Computed values

formula; symmetry; method; result
Y4Sb2PTe; P2/m; r2SCAN+rVV10; "unit-cell volume (8 atoms) 220.7 Å³; volume per atom 27.59 Å³"
tetragonal Zr2N; I4_1/amd, No. 141; HSE12s; "cell volume 194.0 Å³; number of formula units Z 4; volume per atom 16.16 Å³"